Calculated properties

Formula & Symmetry & Functional & Result \\
\hline
Ba2AgIn3 & Cm & DFT-r2SCAN & distance between the nearest silver and indium atoms 2.94 Å; closest In–In contact distance 3.02 Å; distance between the nearest barium and indium atoms 3.47 Å; distance between the nearest barium and silver atoms 3.52 Å \\
K10Po4Se & I4/m & r2SCAN+rVV10 & distance between the nearest potassium and selenium atoms 3.39 Å; distance between the nearest potassium and polonium atoms 3.56 Å \\